Computed values

CuMn4V5 (P4/mmm, #123) / SevenNet-l3i5 (machine-learned potential) / unit cell volume (Z = 1) 120.1 Å³
tetradymite (Bi2Te2S) (R-3m) / LDA / cell volume V (hexagonal axes) 448.1 Å³ / number of formula units Z 3 / volume per atom 29.87 Å³
Mg4SiGeO8 (P3m1, #156) / r2SCAN / unit-cell volume 149.9 Å³ / number of atoms in the cell 14
LaBaSe2F (P4/nmm, #129) / r2SCAN / cell volume (Z = 2) 285.3 Å³ / volume per atom 28.53 Å³
VGaC2 (P6_3mc, #186) / revPBE / conventional cell volume (Z = 2) 100.8 Å³
MnP2O7 (P6_3/m, #176) / r2SCAN+U / unit cell volume 244.8 Å³ / number of atoms in the cell 20
VO2 (I4/mmm, #139) / SevenNet-0 (machine-learned potential) / unit cell volume 595.9 Å³ / number of formula units Z 8
HfZrMoN3 (P3m1) / PET-OMat-S (machine-learned potential) / unit cell volume (6 atoms) 67.90 Å³ / volume per atom 11.32 Å³
SnPbSe2 (P4mm, #99) / LDA / cell volume V (4 atoms) 102.3 Å³ / volume per atom 25.58 Å³
Ba2GdNbO6 (I4/m) / LDA / unit cell volume 292.6 Å³ / number of formula units Z 2
Cs2I2O3 (R3m, #160) / r2SCAN+rVV10 / volume of the unit cell (hexagonal axes) 622.2 Å³ / number of formula units Z 3
NiCoSi (F-43m, #216) / SevenNet-l3i5 (machine-learned potential) / volume of the unit cell 153.4 Å³ / number of formula units Z 4
WTeCrMoO12 (P4, #75) / PET-MAD-S 1.6 (machine-learned potential) / unit-cell volume (16 atoms) 201.9 Å³ / volume per atom 12.62 Å³
sarcopside-type Ni3P2O8 (P2_1/c, #14) / SevenNet-l3i5 (machine-learned potential) / volume of the unit cell 286.5 Å³ / number of formula units Z 2
HfAlIr2 (Fm-3m) / AM05 / conventional cell volume (16 atoms) 246.0 Å³
ZnNaPO4 (I-4, #82) / PBEsol / unit cell volume 186.6 Å³ / number of atoms in the cell 14